Calculated properties

DFT (r2SCAN) run on orthorhombic SnCu2Y2 (Immm) finished: unscreened plasma energy of free electrons = 3.65 eV, least unscreened plasma energy over polarisations = 3.09 eV, lowest plasmon = 13.13 eV, plasmonic quality −ε1/ε2 at 633 nm = 0.40, sunlight absorbed by an opaque piece = 44 %, daylight through a 10 nm film = 35 %
DFT (r2SCAN) run on rhombohedral AgPd2Si4 (R-3m) finished: unscreened plasma energy of free electrons = 5.58 eV, least unscreened plasma energy over polarisations = 3.70 eV, lowest plasmon = 17.27 eV, plasmonic quality −ε1/ε2 at 633 nm = 0.34, sunlight absorbed by an opaque piece = 39 %, daylight through a 10 nm film = 30 %
DFT (r2SCAN) run on tetragonal RuFe3 (P4/mmm) finished: unscreened plasma energy of free electrons = 4.72 eV, least unscreened plasma energy over polarisations = 4.33 eV, lowest plasmon = 14.70 eV, sunlight absorbed by an opaque piece = 38 %, daylight through a 10 nm film = 18 %, width of hyperbolic range = 0.00 eV
DFT (r2SCAN) run on cubic Au2MgY (Fm-3m) finished: unscreened plasma energy of free electrons = 6.67 eV, lowest plasmon = 11.82 eV, plasmonic quality −ε1/ε2 at 633 nm = 1.8, sunlight absorbed by an opaque piece = 26 %, daylight through a 10 nm film = 53 %, mean interband ε2 from 800 to 2500 nm = 25
DFT (r2SCAN) run on orthorhombic Ga3RhBa (Imma) finished: unscreened plasma energy of free electrons = 2.09 eV, least unscreened plasma energy over polarisations = 1.96 eV, lowest plasmon = 12.12 eV, sunlight absorbed by an opaque piece = 46 %, daylight through a 10 nm film = 19 %, width of hyperbolic range = 0.00 eV
DFT (r2SCAN) run on La6Mg22Al (Fm-3m) finished: unscreened plasma energy of free electrons = 2.02 eV, lowest plasmon = 10.84 eV, plasmonic quality −ε1/ε2 at 633 nm = 0.92, sunlight absorbed by an opaque piece = 30 %, daylight through a 10 nm film = 26 %, mean interband ε2 from 800 to 2500 nm = 57
DFT (r2SCAN) run on orthorhombic Ga4IrRh2 (Cmmm) finished: unscreened plasma energy of free electrons = 4.96 eV, least unscreened plasma energy over polarisations = 3.48 eV, lowest plasmon = 19.05 eV, sunlight absorbed by an opaque piece = 44 %, daylight through a 10 nm film = 24 %, width of hyperbolic range = 0.00 eV
DFT (r2SCAN) run on rhombohedral Ga9Sr5 (R-3m) finished: unscreened plasma energy of free electrons = 3.42 eV, least unscreened plasma energy over polarisations = 1.44 eV, lowest plasmon = 12.23 eV, plasmonic quality −ε1/ε2 at 633 nm = 0.10, sunlight absorbed by an opaque piece = 39 %, daylight through a 10 nm film = 21 %
DFT (r2SCAN) run on rhombohedral Pd3Sr (R-3m) finished: unscreened plasma energy of free electrons = 2.85 eV, least unscreened plasma energy over polarisations = 2.18 eV, lowest plasmon = 8.71 eV, plasmonic quality −ε1/ε2 at 633 nm = 0.18, sunlight absorbed by an opaque piece = 42 %, daylight through a 10 nm film = 27 %
DFT (r2SCAN) run on tetragonal SnIr4Y5 (P4/mmm) finished: unscreened plasma energy of free electrons = 4.02 eV, least unscreened plasma energy over polarisations = 3.56 eV, lowest plasmon = 11.48 eV, plasmonic quality −ε1/ε2 at 633 nm = 0.53, sunlight absorbed by an opaque piece = 39 %, daylight through a 10 nm film = 37 %
DFT (r2SCAN) run on tetragonal IrMg2BaGe (P4/mmm) finished: unscreened plasma energy of free electrons = 2.89 eV, least unscreened plasma energy over polarisations = 2.53 eV, lowest plasmon = 11.79 eV, sunlight absorbed by an opaque piece = 59 %, daylight through a 10 nm film = 31 %, width of hyperbolic range = 0.00 eV
DFT (r2SCAN) run on orthorhombic GaRh3Y3 (Cmcm) finished: unscreened plasma energy of free electrons = 3.01 eV, least unscreened plasma energy over polarisations = 2.21 eV, lowest plasmon = 12.46 eV, plasmonic quality −ε1/ε2 at 633 nm = 0.14, sunlight absorbed by an opaque piece = 42 %, daylight through a 10 nm film = 30 %
DFT (r2SCAN) run on trigonal Y3SeS2 (P-3m1) finished: unscreened plasma energy of free electrons = 5.39 eV, least unscreened plasma energy over polarisations = 5.30 eV, lowest plasmon = 2.97 eV, width of clear window above plasmon = 0.00 eV, plasmonic quality −ε1/ε2 at 633 nm = 3.0, sunlight absorbed by an opaque piece = 25 %
r2SCAN+rVV10 run on orthorhombic Bi3AuBa (Pmn21) finished: unscreened plasma energy of free electrons = 2.93 eV, least unscreened plasma energy over polarisations = 2.86 eV, lowest plasmon = 10.77 eV, plasmonic quality −ε1/ε2 at 633 nm = 0.07, sunlight absorbed by an opaque piece = 43 %, daylight through a 10 nm film = 24 %
DFT (r2SCAN) run on tetragonal Ru5Ti2GeB2 (P4/mbm) finished: unscreened plasma energy of free electrons = 3.35 eV, least unscreened plasma energy over polarisations = 2.06 eV, sunlight absorbed by an opaque piece = 47 %, daylight through a 10 nm film = 15 %, width of hyperbolic range = 0.00 eV, mean interband ε2 from 800 to 2500 nm = 19
DFT (r2SCAN) run on tetragonal In2Au2Ac (I4/mmm) finished: unscreened plasma energy of free electrons = 5.38 eV, least unscreened plasma energy over polarisations = 4.51 eV, lowest plasmon = 12.00 eV, plasmonic quality −ε1/ε2 at 633 nm = 0.34, sunlight absorbed by an opaque piece = 38 %, daylight through a 10 nm film = 30 %
r2SCAN+rVV10 run on rhombohedral NiCaSrSi (R3m) finished: unscreened plasma energy of free electrons = 3.47 eV, least unscreened plasma energy over polarisations = 1.52 eV, lowest plasmon = 11.14 eV, plasmonic quality −ε1/ε2 at 633 nm = 0.68, sunlight absorbed by an opaque piece = 40 %, daylight through a 10 nm film = 51 %
DFT (r2SCAN) run on orthorhombic Al5GaRh6 (Cmmm) finished: unscreened plasma energy of free electrons = 4.91 eV, least unscreened plasma energy over polarisations = 4.79 eV, lowest plasmon = 19.80 eV, sunlight absorbed by an opaque piece = 48 %, daylight through a 10 nm film = 33 %, width of hyperbolic range = 0.00 eV
DFT (r2SCAN) run on CaAgZn4 (F-43m) finished: unscreened plasma energy of free electrons = 4.76 eV, lowest plasmon = 11.50 eV, plasmonic quality −ε1/ε2 at 633 nm = 0.57, sunlight absorbed by an opaque piece = 30 %, daylight through a 10 nm film = 18 %, mean interband ε2 from 800 to 2500 nm = 52
DFT (r2SCAN) run on tetragonal Fe2CaSi2 (I4/mmm) finished: unscreened plasma energy of free electrons = 2.12 eV, lowest plasmon = 16.81 eV, sunlight absorbed by an opaque piece = 48 %, daylight through a 10 nm film = 27 %, mean interband ε2 from 800 to 2500 nm = 30
DFT (r2SCAN) run on orthorhombic Sn3Zn3Y2 (Pmmm) finished: unscreened plasma energy of free electrons = 5.60 eV, least unscreened plasma energy over polarisations = 5.33 eV, lowest plasmon = 13.74 eV, plasmonic quality −ε1/ε2 at 633 nm = 0.49, sunlight absorbed by an opaque piece = 29 %, daylight through a 10 nm film = 17 %
DFT (r2SCAN) run on NdRu2Ge2 (I4/mmm) finished: unscreened plasma energy of free electrons = 4.44 eV, least unscreened plasma energy over polarisations = 3.68 eV, lowest plasmon = 15.18 eV, sunlight absorbed by an opaque piece = 50 %, daylight through a 10 nm film = 30 %, width of hyperbolic range = 0.00 eV
DFT (r2SCAN) run on tetragonal AlFe5Zr4 (P4/mmm) finished: unscreened plasma energy of free electrons = 3.02 eV, least unscreened plasma energy over polarisations = 1.68 eV, lowest plasmon = 18.13 eV, sunlight absorbed by an opaque piece = 42 %, daylight through a 10 nm film = 20 %, width of hyperbolic range = 0.00 eV
DFT (r2SCAN) run on tetragonal In4Ag4Ca (I4/m) finished: unscreened plasma energy of free electrons = 5.21 eV, least unscreened plasma energy over polarisations = 4.58 eV, lowest plasmon = 10.53 eV, plasmonic quality −ε1/ε2 at 633 nm = 0.53, sunlight absorbed by an opaque piece = 27 %, daylight through a 10 nm film = 15 %
r2SCAN+rVV10 run on monoclinic RhAgTe4 (P2/m) finished: unscreened plasma energy of free electrons = 2.97 eV, least unscreened plasma energy over polarisations = 1.51 eV, lowest plasmon = 17.50 eV, sunlight absorbed by an opaque piece = 43 %, daylight through a 10 nm film = 23 %, width of hyperbolic range = 0.00 eV
DFT (r2SCAN) run on orthorhombic Zn3Au2Y3 (Cmcm) finished: unscreened plasma energy of free electrons = 3.11 eV, least unscreened plasma energy over polarisations = 2.54 eV, lowest plasmon = 12.74 eV, plasmonic quality −ε1/ε2 at 633 nm = 1.0, sunlight absorbed by an opaque piece = 34 %, daylight through a 10 nm film = 42 %
DFT (r2SCAN) run on orthorhombic Cu7Ca3Ge4 (Imm2) finished: unscreened plasma energy of free electrons = 3.50 eV, least unscreened plasma energy over polarisations = 2.34 eV, lowest plasmon = 13.96 eV, plasmonic quality −ε1/ε2 at 633 nm = 0.19, sunlight absorbed by an opaque piece = 43 %, daylight through a 10 nm film = 25 %
DFT (r2SCAN) run on tetragonal MgLa2Ca (P4/mmm) finished: unscreened plasma energy of free electrons = 2.26 eV, lowest plasmon = 9.90 eV, plasmonic quality −ε1/ε2 at 633 nm = 0.64, sunlight absorbed by an opaque piece = 39 %, daylight through a 10 nm film = 34 %, mean interband ε2 from 800 to 2500 nm = 37
DFT (r2SCAN) run on hexagonal Sn3Au6Ba2 (P-62m) finished: unscreened plasma energy of free electrons = 3.68 eV, least unscreened plasma energy over polarisations = 3.53 eV, lowest plasmon = 10.62 eV, plasmonic quality −ε1/ε2 at 633 nm = 0.41, sunlight absorbed by an opaque piece = 43 %, daylight through a 10 nm film = 38 %
DFT (r2SCAN) run on Hf3NiAu2Zn3 (P-62m) finished: unscreened plasma energy of free electrons = 3.41 eV, least unscreened plasma energy over polarisations = 1.86 eV, lowest plasmon = 14.73 eV, sunlight absorbed by an opaque piece = 43 %, daylight through a 10 nm film = 20 %, width of hyperbolic range = 0.00 eV
DFT (r2SCAN) run on orthorhombic IrZr2 (Pnma) finished: unscreened plasma energy of free electrons = 3.18 eV, least unscreened plasma energy over polarisations = 2.86 eV, lowest plasmon = 14.47 eV, sunlight absorbed by an opaque piece = 47 %, daylight through a 10 nm film = 25 %, width of hyperbolic range = 0.00 eV
DFT (r2SCAN) run on hexagonal Fe3Cr3GeAs2 (P-62m) finished: unscreened plasma energy of free electrons = 3.16 eV, least unscreened plasma energy over polarisations = 2.69 eV, lowest plasmon = 19.65 eV, sunlight absorbed by an opaque piece = 52 %, daylight through a 10 nm film = 28 %, width of hyperbolic range = 0.00 eV